First-principles data

crystal, space group, system, functional, remark, result
monoclinic KSe3, "C2, no. 5", -, HSE06 + SOC, -, intrinsic Seebeck coefficient at 600 K with DOS scattering -134 μV K⁻¹; intrinsic Seebeck coefficient at 900 K with DOS scattering -18 μV K⁻¹
Ga2AsP(100) [P-4m2] [zincblende (110)]/SrAu2O4(110) [I41/a], -, -, r2SCAN+rVV10, -, ideal work of separation 2.60 J m⁻²; shortest interfacial contact distance 1.55 angstrom; interface dipole 0.61 eV
orthorhombic NbRuB, "Pmma, no. 51", -, DFT-r2SCAN, -, worst-axis resistivity scaling figure of merit ρ0 × λ 36.4 ×10⁻¹⁶ Ω m²
trigonal Zr2Pd3In, "P-3m1, no. 164", -, DFT-r2SCAN, -, distance between the nearest zirconium and palladium atoms 2.78 angstrom; distance between the nearest palladium and indium atoms 2.79 angstrom
tetragonal ZrVCu2Pb4, "P4mm, no. 99", -, PBEsol+DMFT, -, largest long-lived d-shell local moment in the paramagnetic state 3.085 μB; maximum instantaneous local moment of a d shell 3.348 μB
orthorhombic Ti5Rh6Zn, "Immm, no. 71", -, DFT-r2SCAN, -, unscreened Drude plasma frequency ħω_p 4.16 eV; lowest bare plasma energy over all polarisations 2.80 eV; lowest plasmon energy 11.59 eV; solar absorptivity of the opaque material 43 %; visible transmittance T_vis at a film thickness of 10 nm 22 %; hyperbolic spectral bandwidth Δ(ħω) 0.00 eV
cubic YCu7O12, "Im-3, no. 204", at 600 kelvin, DFT-r2SCAN, -, constant-volume volumetric heat capacity ρc_v 4.07 MJ/(m³ K); 100 × F_cubic/F_harmonic at classical thermal displacements 20
Rb5Tc2O6, C2/c, -, DFT-r2SCAN, -, average volume per atom 21.2 Å^3/atom
ScRuIn5, P4/mmm, -, DFT-r2SCAN, -, Im ε_inter at ħω = 3 eV 17; Im ε_inter at ħω = 5 eV 9.7
orthorhombic NbFeP, "Pnma, no. 62", electrons, r2SCAN + SOC, "The undoped crystal's own electrons and holes change the coefficient by 10 μV/K or more up to 10²¹ per cm³ at 300 K, up to 10²¹ at 600 K and up to 10²¹ at 900 K, and the second set's often at heavier doping and lower temperature too. Those values, of which some even have their sign reversed, hang on the overlap, and on giving electrons and holes the same relaxation time. r2SCAN can close a real gap", thermoelectric power (TEP) at room temperature with doping of 1e+18 per cubic centimetre -4 μV K⁻¹; thermoelectric power (TEP) at room temperature with doping of 1e+19 per cubic centimetre -4 μV K⁻¹; thermoelectric power (TEP) at room temperature with doping of 1e+20 per cubic centimetre -4 μV K⁻¹; thermoelectric power (TEP) at room temperature with doping of 1e+21 per cubic centimetre -2 μV K⁻¹
orthorhombic Co3Cu3Sn2, "Pmmm, no. 47", +2% axial strain along [010] at fixed cross-section, DFT-PBEsol, -, computed E_gap 0.00 eV
tetragonal La2O2Te, "I4/mmm, no. 139", "ε_[110] = +0.75%, uniaxial", DFT-HSE06, -, computed E_gap 2.76 eV